DFT results

* IrW₂V₅ in I4/mmm, No. 139: DFT (r2SCAN) energy above the ground-state hull 31 meV atom⁻¹, cohesive energy per atom 6.10 eV/atom, N(EF) 0.41 per eV per atom, band-structure Sommerfeld coefficient γ_band 7.76 mJ/(mol K²), crystallographic density Dx 12.19 g cm⁻³, formation energy with SOC -0.289 eV/atom
* RhNi₂Ta in Amm2, No. 38: DFT (r2SCAN) energy above the ground-state hull 8 meV atom⁻¹, cohesive energy per atom 6.12 eV/atom, N(EF) 0.31 per eV per atom, band-structure Sommerfeld coefficient γ_band 2.92 mJ/(mol K²), crystallographic density Dx 12.93 g cm⁻³, formation energy with SOC -0.444 eV/atom
* Y₂SiTe in R3̄m, No. 166: r2SCAN+rVV10 energy above the ground-state hull 17 meV atom⁻¹, cohesive energy per atom 5.31 eV/atom, N(EF) 0.12 per eV per atom, band-structure Sommerfeld coefficient γ_band 1.12 mJ/(mol K²), crystallographic density Dx 5.08 g cm⁻³, formation energy with SOC -1.306 eV/atom
* Hg₂BF₄ in Cm, No. 8: r2SCAN+rVV10 energy above the ground-state hull 24 meV atom⁻¹, cohesive energy per atom 3.79 eV/atom, N(EF) 0.06 per eV per atom, band-structure Sommerfeld coefficient γ_band 0.98 mJ/(mol K²), crystallographic density Dx 6.35 g cm⁻³, formation energy with SOC -2.152 eV/atom
* Pt₉Nb₂Sc in P4/mmm, No. 123: DFT (r2SCAN) energy above the ground-state hull 56 meV atom⁻¹, cohesive energy per atom 6.47 eV/atom, N(EF) 0.63 per eV per atom, band-structure Sommerfeld coefficient γ_band 17.9 mJ/(mol K²), crystallographic density Dx 17.49 g cm⁻³, formation energy with SOC -0.776 eV/atom
* RhEu₂SbO₇ in Imma, No. 74: DFT (r2SCAN) energy above the ground-state hull 0.0 meV atom⁻¹, cohesive energy per atom 5.20 eV/atom, N(EF) 0.60 per eV per atom, band-structure Sommerfeld coefficient γ_band 15.5 mJ/(mol K²), crystallographic density Dx 7.61 g cm⁻³, formation energy with SOC -2.278 eV/atom
* Cr₅ZnSe₈ in F4̄3m, No. 216: DFT (r2SCAN) energy above the ground-state hull 27 meV atom⁻¹, cohesive energy per atom 3.62 eV/atom, N(EF) 0.40 per eV per atom, band-structure Sommerfeld coefficient γ_band 13.3 mJ/(mol K²), crystallographic density Dx 5.38 g cm⁻³
* La₃PSe₂ in Immm, No. 71: r2SCAN+rVV10 energy above the ground-state hull 2 meV atom⁻¹, cohesive energy per atom 5.79 eV/atom, N(EF) 0.43 per eV per atom, band-structure Sommerfeld coefficient γ_band 6.06 mJ/(mol K²), crystallographic density Dx 6.00 g cm⁻³
* SnRhRu₂Sc₄ in R3̄m, No. 166: DFT (r2SCAN) energy above the ground-state hull 40 meV atom⁻¹, cohesive energy per atom 5.40 eV/atom, N(EF) 0.31 per eV per atom, band-structure Sommerfeld coefficient γ_band 5.76 mJ/(mol K²), crystallographic density Dx 7.09 g cm⁻³, formation energy with SOC -0.727 eV/atom
* AlInZrSc in P4mm, No. 99: DFT (r2SCAN) energy above the ground-state hull 67 meV atom⁻¹, cohesive energy per atom 4.41 eV/atom, N(EF) 0.70 per eV per atom, band-structure Sommerfeld coefficient γ_band 6.56 mJ/(mol K²), crystallographic density Dx 5.59 g cm⁻³
* Sn₆Au₃Rh in P2₁/c, No. 14: DFT (r2SCAN) energy above the ground-state hull 56 meV atom⁻¹, cohesive energy per atom 3.68 eV/atom, N(EF) 0.38 per eV per atom, band-structure Sommerfeld coefficient γ_band 9.0 mJ/(mol K²), crystallographic density Dx 10.22 g cm⁻³, formation energy with SOC -0.154 eV/atom
* Ba2AuZn5 in Cmcm: DFT (r2SCAN) energy above the ground-state hull 78 meV atom⁻¹, cohesive energy per atom 2.17 eV/atom, N(EF) 0.53 per eV per atom, band-structure Sommerfeld coefficient γ_band 10.00 mJ/(mol K²), crystallographic density Dx 7.03 g cm⁻³, formation energy with SOC -0.314 eV/atom
* Mn2Au8In in C2/m: DFT (r2SCAN) energy above the ground-state hull 25 meV atom⁻¹, cohesive energy per atom 3.50 eV/atom, N(EF) 0.27 per eV per atom, band-structure Sommerfeld coefficient γ_band 7.0 mJ/(mol K²), crystallographic density Dx 15.56 g cm⁻³, formation energy with SOC -0.209 eV/atom
* Sn₁₅Sr₂Ba₂ in R3̄m, No. 166: DFT (r2SCAN) energy above the ground-state hull 160 meV atom⁻¹, cohesive energy per atom 3.23 eV/atom, N(EF) 0.56 per eV per atom, band-structure Sommerfeld coefficient γ_band 24.9 mJ/(mol K²), crystallographic density Dx 6.26 g cm⁻³, formation energy with SOC -0.250 eV/atom
* Zr4ZnSn in P4/mcc: DFT (r2SCAN) energy above the ground-state hull 68 meV atom⁻¹, cohesive energy per atom 4.91 eV/atom, N(EF) 0.97 per eV per atom, band-structure Sommerfeld coefficient γ_band 13.74 mJ/(mol K²), crystallographic density Dx 7.05 g cm⁻³, formation energy with SOC -0.327 eV/atom
* NpInNa₂Se₄ in P2/m, No. 10: r2SCAN+rVV10 energy above the ground-state hull 37 meV atom⁻¹, cohesive energy per atom 3.92 eV/atom, N(EF) 0.14 per eV per atom, band-structure Sommerfeld coefficient γ_band 2.56 mJ/(mol K²), crystallographic density Dx 5.86 g cm⁻³, formation energy with SOC -1.313 eV/atom
* Bi₅Sn₂Sr₄ in P2/m, No. 10: r2SCAN+rVV10 energy above the ground-state hull 54 meV atom⁻¹, cohesive energy per atom 3.20 eV/atom, N(EF) 0.42 per eV per atom, band-structure Sommerfeld coefficient γ_band 10.8 mJ/(mol K²), crystallographic density Dx 7.18 g cm⁻³, formation energy with SOC -0.716 eV/atom
* Sc8Ni3 in C2/m: DFT (r2SCAN) energy above the ground-state hull 12 meV atom⁻¹, cohesive energy per atom 4.46 eV/atom, N(EF) 0.74 per eV per atom, band-structure Sommerfeld coefficient γ_band 19.2 mJ/(mol K²), crystallographic density Dx 4.15 g cm⁻³
* PtRuYSi₂ in I4̄m2, No. 119: DFT (r2SCAN) energy above the ground-state hull 1 meV atom⁻¹, cohesive energy per atom 6.18 eV/atom, N(EF) 0.39 per eV per atom, band-structure Sommerfeld coefficient γ_band 4.65 mJ/(mol K²), crystallographic density Dx 8.87 g cm⁻³, formation energy with SOC -1.089 eV/atom
* CaSr₆Ba₁₀ in P3̄1m, No. 162: DFT (r2SCAN) energy above the ground-state hull 54 meV atom⁻¹, cohesive energy per atom 1.92 eV/atom, N(EF) 1.04 per eV per atom, band-structure Sommerfeld coefficient γ_band 41.8 mJ/(mol K²), crystallographic density Dx 3.00 g cm⁻³
* SnIn₄MnS₈ in R3m, No. 160: DFT (r2SCAN) energy above the ground-state hull 64 meV atom⁻¹, cohesive energy per atom 3.56 eV/atom, N(EF) 0.08 per eV per atom, band-structure Sommerfeld coefficient γ_band 2.5 mJ/(mol K²), crystallographic density Dx 4.58 g cm⁻³, formation energy with SOC -0.722 eV/atom
* PaSiBr in R3̄m, No. 166: r2SCAN+rVV10 energy above the ground-state hull 8 meV atom⁻¹, cohesive energy per atom 5.40 eV/atom, N(EF) 0.49 per eV per atom, band-structure Sommerfeld coefficient γ_band 3.48 mJ/(mol K²), crystallographic density Dx 7.52 g cm⁻³, formation energy with SOC -1.010 eV/atom
* Pt₉Sc₅Si₇ in P6̄, No. 174: DFT (r2SCAN) energy above the ground-state hull 0.0 meV atom⁻¹, cohesive energy per atom 6.14 eV/atom, N(EF) 0.16 per eV per atom, band-structure Sommerfeld coefficient γ_band 8.0 mJ/(mol K²), crystallographic density Dx 10.8 g cm⁻³, formation energy with SOC -1.169 eV/atom
* AuP2 in C2/c: DFT (r2SCAN) energy above the ground-state hull 56 meV atom⁻¹, cohesive energy per atom 3.48 eV/atom, N(EF) 0.39 per eV per atom, band-structure Sommerfeld coefficient γ_band 2.73 mJ/(mol K²), crystallographic density Dx 7.69 g cm⁻³, formation energy with SOC -0.095 eV/atom
* Pd₂Mg₃Sr₂ in C2/m, No. 12: DFT (r2SCAN) energy above the ground-state hull 11 meV atom⁻¹, cohesive energy per atom 2.89 eV/atom, N(EF) 0.52 per eV per atom, band-structure Sommerfeld coefficient γ_band 8.61 mJ/(mol K²), crystallographic density Dx 4.34 g cm⁻³
* AuBaF in Cmcm, No. 63: r2SCAN+rVV10 energy above the ground-state hull 87 meV atom⁻¹, cohesive energy per atom 4.72 eV/atom, N(EF) 0.06 per eV per atom, band-structure Sommerfeld coefficient γ_band 0.45 mJ/(mol K²), crystallographic density Dx 8.19 g cm⁻³, formation energy with SOC -2.391 eV/atom
* Co2PdPt8 in C2/m: DFT (r2SCAN) energy above the ground-state hull 23 meV atom⁻¹, cohesive energy per atom 5.46 eV/atom, N(EF) 0.94 per eV per atom, band-structure Sommerfeld coefficient γ_band 24.3 mJ/(mol K²), crystallographic density Dx 18.39 g cm⁻³, formation energy with SOC -0.083 eV/atom
* Ga₂ZnCa₄ in R3̄m, No. 166: DFT (r2SCAN) energy above the ground-state hull 70 meV atom⁻¹, cohesive energy per atom 2.55 eV/atom, N(EF) 0.75 per eV per atom, band-structure Sommerfeld coefficient γ_band 12.32 mJ/(mol K²), crystallographic density Dx 3.12 g cm⁻³
* Mn₆OF₁₁ in Amm2, No. 38: r2SCAN+U energy above the ground-state hull 33 meV atom⁻¹, N(EF) 0.13 per eV per atom, band-structure Sommerfeld coefficient γ_band 5.8 mJ/(mol K²), crystallographic density Dx 4.01 g cm⁻³
* Ga₆Pt₄Sr in P6̄m2, No. 187: DFT (r2SCAN) energy above the ground-state hull 8 meV atom⁻¹, cohesive energy per atom 4.54 eV/atom, N(EF) 0.38 per eV per atom, band-structure Sommerfeld coefficient γ_band 9.8 mJ/(mol K²), crystallographic density Dx 11.19 g cm⁻³, formation energy with SOC -0.747 eV/atom
* ZrHfLaN₃ in P2₁/m, No. 11: DFT (r2SCAN) energy above the ground-state hull 79 meV atom⁻¹, cohesive energy per atom 6.81 eV/atom, N(EF) 0.33 per eV per atom, band-structure Sommerfeld coefficient γ_band 4.62 mJ/(mol K²), crystallographic density Dx 8.94 g cm⁻³, formation energy with SOC -1.757 eV/atom
* IrY₂Te in R3m, No. 160: r2SCAN+rVV10 energy above the ground-state hull 107 meV atom⁻¹, cohesive energy per atom 5.84 eV/atom, N(EF) 0.64 per eV per atom, band-structure Sommerfeld coefficient γ_band 6.04 mJ/(mol K²), crystallographic density Dx 7.83 g cm⁻³, formation energy with SOC -1.114 eV/atom